Simulation summary

Ba$_{2}$GaS$_{5}$Sb in Pnma, gap: HSE06 by the Bethe-Salpeter equation (on r²SCAN's bands, from HSE06's gap) => first optically allowed excitonic transition energy (using the HSE06 bandgap) 2.80 eV